Computed values

Nb12IrGa3 in Pmmm | r2SCAN | ε2^inter(0.5 eV) 148 | ε2^inter(0.75 eV) 68 | ε2^inter(1 eV) 51 | ε2^inter(1.25 eV) 48 | ε2^inter(1.5 eV) 38 | ε2^inter(2 eV) 32
BaCaLa₂Ir in No. 123 | r2SCAN | ε2^inter(0.5 eV) 44 | ε2^inter(0.75 eV) 32 | ε2^inter(1 eV) 23 | ε2^inter(1.25 eV) 20 | ε2^inter(1.5 eV) 16 | ε2^inter(2 eV) 16
Fe₃Ge in No. 139 | r2SCAN | ε2^inter(3 eV) 16 | ε2^inter(5 eV) 7.5
Ba8IrPt2Au in Cmmm | r2SCAN | ε2^inter(3 eV) 6.0 | ε2^inter(5 eV) 3.6
TiNbWZn in No. 99 | r2SCAN | ε2^inter(3 eV) 20 | ε2^inter(5 eV) 12
Zr₆BP₂ in No. 189 | r2SCAN | ε2^inter(3 eV) 12 | ε2^inter(5 eV) 11
Cu₃Ag in No. 12 | r2SCAN | ε2^inter(3 eV) 6.0 | ε2^inter(5 eV) 5.1
Y2Rh3Ir in R-3m | r2SCAN | ε2^inter(3 eV) 15 | ε2^inter(5 eV) 7.3